According to PBEsol, face-centered cubic cobalt has a unit cell volume of 41.62 Å³ and a number of atoms in the cell of 4.
According to MACE-MPA-0 (machine-learned potential), La₂Mg₂N₂OS (No. 6) has a volume of the unit cell of 151.3 Å³ and a number of atoms in the cell of 8.
At the SevenNet-l3i5+D3(BJ) (machine-learned potential) level, NaLi3C2O6 (P-3m1) shows a volume of the conventional unit cell (12 atoms) of 128.3 Å³ and a volume per atom of 10.69 Å³.
At the HSE06 level, ordered In₀.₇₅Al₀.₂₅Sb (No. 25) shows a unit-cell volume (8 atoms) of 267.9 Å³.
According to r2SCAN, HgInSb (No. 12) has a cell volume (Z = 4) of 329.2 Å³ and a volume per atom of 27.43 Å³.
According to r²SCAN+rVV10, Hf₂S₆Sn (No. 164) has a conventional cell volume (9 atoms) of 202.6 Å³ and a volume per atom of 22.51 Å³.
At the r2SCAN level, spinel S₄Sc₂Zn shows a unit-cell volume of 1154 Å³ and a number of atoms in the cell of 56.
At the HSEsol level, CaO₄Sr (No. 13) shows a unit-cell volume of 161.2 Å³ and a number of formula units Z of 2.
According to r2SCAN, ScSi (I41/amd) has a cell volume of 288.3 Å³ and a number of atoms in the cell of 16.
At the r2SCAN level, Ir₂LaO₆ (No. 162) shows a volume of the unit cell (9 atoms) of 122.7 Å³.
At the r²SCAN+rVV10 level, Ba₃Bi₄Zn₂ (No. 12) shows a cell volume V of 608.6 Å³ and a number of atoms in the cell of 18.
At the r2SCAN level, AgGa₁₂La₄ (No. 229) shows a unit cell volume of 717.7 Å³, a number of formula units Z of 2 and a volume per atom of 21.11 Å³.
According to r2SCAN, pyrite-type silica has a unit cell volume (12 atoms) of 87.80 Å³ and a volume per atom of 7.317 Å³.
According to PBE, C₃Cr₁₅Pb₂Pr₂ (No. 166) has a volume of the unit cell (hexagonal axes) of 906.8 Å³ and a number of atoms in the cell of 66.
According to PET-MAD-S 1.6 (machine-learned potential), CGe₅Sn₆ (No. 156) has a cell volume V (Z = 1) of 320.5 Å³.
According to PBEsol, CdCsF₆Sc (No. 149) has a volume of the unit cell (9 atoms) of 181.5 Å³.
At the r2SCAN level, PSYZn (No. 156) shows a unit cell volume (Z = 1) of 86.00 Å³.
According to SevenNet-0 (machine-learned potential), lithium hexafluorostannate (No. 162) has a volume of the conventional unit cell of 102.2 Å³, a number of formula units Z of 1 and a volume per atom of 11.35 Å³.
According to r²SCAN+rVV10, carbon (No. 227) has a unit cell volume (8 atoms) of 45.10 Å³.
According to PBEsol, PtSn4 (Ccce) has a volume of the conventional unit cell of 466.4 Å³ and a number of formula units Z of 4.
According to PET-OMat-S (machine-learned potential), La2ScAg (P4mm) has a volume of the conventional unit cell of 114.0 Å³, a number of atoms in the cell of 4 and a volume per atom of 28.50 Å³.
At the r2SCAN level, CoGe₃Pd₅ (No. 189) shows a volume of the unit cell of 395.6 Å³, a number of atoms in the cell of 27 and a volume per atom of 14.65 Å³.
According to PBEsol, BaPtCd (Cmcm) has a cell volume V (Z = 4) of 329.2 Å³.
According to SevenNet-0 (machine-learned potential), MgZnO2 (P-4m2) has a cell volume V of 49.52 Å³ and a number of formula units Z of 1.